With r2SCAN, we obtain for ScAu4Al3 (R-3m) a states at the Fermi level of 0.39 per eV per atom.